DFT results

PBEsol gives the Ta-Ni compound TaNi2 (space group Cmmm, No. 65) a unit cell volume of 152.4 Å³ and a number of atoms in the cell of 12.

PBE predicts that Co3NiSi8 (cobalt nickel silicide) (space group Pm-3m, No. 221) has a unit cell volume (12 atoms) of 154.9 Å³ and a volume per atom of 12.90 Å³.

LDA predicts that HInO2 (space group Pmn21) has a volume of the unit cell (Z = 2) of 76.11 Å³.

r²SCAN predicts that TbAl2Ge2 (space group P-3m1) has a unit cell volume of 103.6 Å³ and a number of atoms in the cell of 5.

r²SCAN gives Mg4SeTe3 (space group Cmmm, No. 65) a unit cell volume (16 atoms) of 396.8 Å³.

PBEsol gives the Ti-Cu-Al compound Ti2Cu3Al (space group Cmmm, No. 65) a unit cell volume (12 atoms) of 163.0 Å³ and a volume per atom of 13.58 Å³.

r2SCAN+rVV10 predicts that C20H18N8NiS4 (space group P-1, No. 2) has a unit cell volume of 568.1 Å³, a number of formula units Z of 1 and a volume per atom of 11.14 Å³.

r²SCAN predicts that the W-Cr compound W4Cr9 (space group R-3m, No. 166) has a cell volume (hexagonal axes) of 501.6 Å³ and a number of formula units Z of 3.

vdW-DF predicts that HfS2 (space group R-3m) has a cell volume V (hexagonal axes, Z = 3) of 221.8 Å³.

r²SCAN gives rhombohedral Ni3C a unit cell volume (hexagonal axes, Z = 6) of 229.9 Å³ and a volume per atom of 9.580 Å³.

r²SCAN gives Cd5HgSe4Te2 (space group P3m1) a unit cell volume (12 atoms) of 373.2 Å³.

r²SCAN gives VNi5As (vanadium nickel arsenide) (space group P4/mmm, No. 123) a unit-cell volume (Z = 1) of 83.79 Å³.

SevenNet-l3i5 (machine-learned potential) predicts that CsHfBr3 (space group P63/mmc) has a unit cell volume (10 atoms) of 357.1 Å³.

BEEF-vdW gives InCdAs2 (indium cadmium arsenide) (space group P2/m, No. 10) a unit cell volume (Z = 1) of 105.2 Å³ and a volume per atom of 26.29 Å³.

r²SCAN predicts that wurtzite GaN (space group P6_3mc, No. 186) has a cell volume (Z = 2) of 45.48 Å³ and a volume per atom of 11.37 Å³.

r²SCAN gives CsBiCl6 (cesium bismuth chloride) (space group R-3m, No. 166) a unit-cell volume (hexagonal axes, Z = 3) of 833.6 Å³.

r²SCAN predicts that PtPd5As (platinum palladium arsenide) (space group P4/mmm, No. 123) has a volume of the unit cell (Z = 1) of 109.5 Å³ and a volume per atom of 15.65 Å³.

r2SCAN+rVV10 gives Rb3Sb7 (rubidium antimonide) (space group R3c, No. 161) a unit-cell volume (hexagonal axes) of 2526 Å³ and a number of formula units Z of 6.

PET-MAD-S 1.6+D3(BJ) (machine-learned potential) predicts that Sc5GaN6 (space group C2/m) has a unit-cell volume (24 atoms) of 260.8 Å³.

PBEsol predicts that Ru2NiCu (space group R-3m) has a volume of the unit cell (hexagonal axes, Z = 3) of 147.4 Å³.

BEEF-vdW gives MoInO4 (molybdenum indium oxide) (space group Cmmm, No. 65) a volume of the unit cell (Z = 2) of 150.4 Å³.

r²SCAN predicts that Hf4MoCN4 (space group I4mm, No. 107) has a cell volume V (Z = 2) of 228.7 Å³ and a volume per atom of 11.44 Å³.

Stillinger-Weber (force field) gives CdHg5S6 (cadmium mercury sulfide) (space group Pm, No. 6) a volume of the unit cell of 301.0 Å³ and a number of atoms in the cell of 12.

LDA predicts that HBiS2 (space group C2/m, No. 12) has a conventional cell volume of 352.6 Å³ and a number of atoms in the cell of 16.

SCAN predicts that L12 YPd3 (space group Pm-3m, No. 221) has a cell volume V of 68.06 Å³ and a number of formula units Z of 1.

r2SCAN+U predicts that Li6CuB4O10 (space group P-1, No. 2) has a volume of the unit cell (63 atoms) of 589.0 Å³ and a volume per atom of 9.350 Å³.

r2SCAN+rVV10 predicts that the Li-Ag-Bi compound Li26AgBi9 (space group P6_3/mcm, No. 193) has a cell volume (72 atoms) of 1505 Å³.

HSE06 gives the Ti-Mo-Ga compound Ti3MoGa2 (space group Cmmm, No. 65) a unit cell volume (12 atoms) of 186.2 Å³.

r²SCAN predicts that Ti3SiN2 (space group P63/mmc) has a unit-cell volume of 135.6 Å³ and a number of formula units Z of 2.

PBEsol gives Sc3GaO (scandium gallium oxide) (space group Pmmm, No. 47) a volume of the unit cell of 81.74 Å³ and a number of formula units Z of 1.

r²SCAN predicts that PdIn2 (space group Fm-3m) has a cell volume of 261.4 Å³ and a number of atoms in the cell of 12.

HSE06 gives CaLaAlS4 (calcium lanthanum aluminum sulfide) (space group P2_1/m, No. 11) a unit cell volume of 329.1 Å³, a number of atoms in the cell of 14 and a volume per atom of 23.51 Å³.